Simulation summary

Calculations on orthorhombic dipotassium diselenide in Immm (temperature: 600, doping: 21) with r2SCAN meta-GGA yield a m*_cond (n-type, n = 10²¹ cm⁻³, T = 600 K) of 0.63 mₑ, a Fermi surface complexity factor at an electron concentration of 10²¹ cm⁻³ and 600 K of 5.6, a maximum n-type power factor along the best axis at 600 K (τ = 10 fs) of 167.1 μW/(cm K²), a hole conductivity effective mass at p = 10²¹ cm⁻³ and 600 K of 2.49 mₑ, a Fermi surface complexity factor at a hole concentration of 10²¹ cm⁻³ and 600 K of 0.7 and a best-axis power factor S²σ at optimal hole doping at 600 K for a relaxation time of 10 fs of 21.6 μW/(cm K²).